Calculated properties

* Ag3RuF7 (No. 8): PBEsol mean distance from the Ru site to its 6 nearest neighbours 1.926 Å